Computed values

Calculations on BaLa2Te4(001) (Cmcm) (Te termination above La, from the bulk band edges) with r²SCAN+rVV10 yield a surface electron affinity of 4.14 eV.

With HSE, we obtain for Ca5Sn2As6(100) (Pbam) (half a plane of Ca termination above As, from the bulk band edges) a surface electron affinity of 2.55 eV.

With r²SCAN, we obtain for BaSrO2(11-20) (P-6m2) (thickness t = 7.3 Å) a surface electron affinity of 0.69 eV.

With HSE06+D3, we obtain for a nanosheet of SiSe2 (P-4m2) (2 monolayers) a surface electron affinity of 3.41 eV.

With HSE, we obtain for AgCuIn2S4(101) (I-4) (Cu termination above S, from the bulk band edges) a surface electron affinity of 4.87 eV.

With DFT-LDA, we obtain for the (100) surface of CsAuS (Cmcm) (10.4 Å film) a surface electron affinity of 2.65 eV.

Calculations on a K atom occupying a Li lattice site (K_Li) in a sheet of Li2PdI6 (1 of 8 replaced) with TM yield an electron affinity of 5.32 eV.

Calculations on the (116) surface of In2AlAs3 (I-4m2) (ending in In2AlAs3 over In2AlAs3, from the bulk band edges) with r²SCAN+rVV10 yield a surface electron affinity of 4.37 eV.

With HSE, we obtain for MgGa2V3O8(100) (C2/m) (V2O4 termination above Ga, from the bulk band edges) a surface electron affinity of 3.48 eV.

With HSE, we obtain for Zn3TeSe2(33-1) (Cc) (Zn termination above Zn2TeSe2, from the bulk band edges) a surface electron affinity of 3.67 eV.

Calculations on the (120) surface of Ag2MgGeS4 (Pmn21) (ending in AgS over Mg, S and S, from the bulk band edges) with HSE yield a surface electron affinity of 3.95 eV.

With r²SCAN, we obtain for Ca2RhNbO6(010) (P2_1/c) (half a plane of O termination above half a plane of O, Ca, O, RhNb, O, Ca, 2 O, 2 O and Ca, from the bulk band edges) a surface electron affinity of 4.82 eV.

Calculations on monoclinic double perovskite Sr2CoWO6(001) (2 O termination above CoW, from the bulk band edges) with r²SCAN+U yield a surface electron affinity of 3.23 eV.

With HSE, we obtain for BiAlTe3(110) (P2_1/m) (thickness t = 11.1 Å) a surface electron affinity of 4.11 eV.

With HSE, we obtain for SrNiRuO6(11-1) (C2) (0.5 O (out of 2 O) termination above 2 O and Ni, from the bulk band edges) a surface electron affinity of 5.55 eV.

With HSE06+D3, we obtain for a sheet of LiInI4O12 (P-1) (2 layers) a surface electron affinity of 3.06 eV.